Calculated properties

[r²SCAN+rVV10] yavapaiite-type BaHf(PO₄)₂, (11-2) slab: surface semilocal electron affinity = 2.34 eV, surface semilocal ionisation energy = 7.99 eV
[r²SCAN+rVV10] NaCl-type BaPo, (100) slab: surface semilocal electron affinity = 2.77 eV, surface semilocal ionisation energy = 4.41 eV